- monoclinic mercury zinc nickel oxide Hg8Zn7NiO16 [#12]: r2SCANh cell volume V 852.5 Å³, number of formula units Z 2